Compound & Space group & Method & Volume of the conventional unit cell (Z = 4) [Å³] & Volume per atom [Å³] \\
\hline
tolovkite (IrSbS) & P213 & HSE06 & 219.9 & 18.33 \\